[DFT-HSE06] monoclinic hafnium oxide, Sr-Ba pair (Sr_{Hf}–Ba_{Hf}): metastable transition level above valence band (-1/-2) = 1.35 eV, metastable transition level below conduction band (-1/-2) = 4.34 eV, metastable transition level above valence band (-2/-3) = 2.27 eV, metastable transition level below conduction band (-2/-3) = 3.42 eV, metastable transition level above valence band (-3/-4) = 2.15 eV, metastable transition level below conduction band (-3/-4) = 3.54 eV
[DFT-HSE06] zinc-blende GaSb (space group F-43m), vacancy of Ga next to a vacancy of Sb: metastable transition level above valence band (0/-1) = 0.63 eV, metastable transition level below conduction band (0/-1) = 0.13 eV, metastable transition level above valence band (-1/-2) = 0.28 eV, metastable transition level below conduction band (-1/-2) = 0.47 eV
[DFT-HSE06] anatase titanium dioxide (space group I41/amd), N-Al pair (N_{O}–Al_{Ti}) (remark: the host may rearrange around Al_Ti–N_O(0)): metastable transition level above valence band (+1/0) = 3.19 eV, metastable transition level below conduction band (+1/0) = 0.45 eV, metastable transition level above valence band (0/-1) = 2.03 eV, metastable transition level below conduction band (0/-1) = 1.61 eV
[DFT-r2SCAN] beta-Ga2O3 (space group C2/m), interstitial O next to interstitial O (remark: O_i–O_i(-4) may not be converged): metastable transition level above valence band (-3/-4) = 2.60 eV